{"compound": "Np3(SH)S5", "space_group": "Cmc2_1", "method": "r2SCAN", "energy above hull [meV/atom]": 88, "cohesive energy [eV/atom]": 4.94, "states at Fermi level [per eV per atom]": 0.40, "unenhanced Sommerfeld coefficient [mJ/(mol K²)]": 9.5, "density [g/cm³]": 6.49, "formation energy with spin-orbit coupling [eV/atom]": -1.601}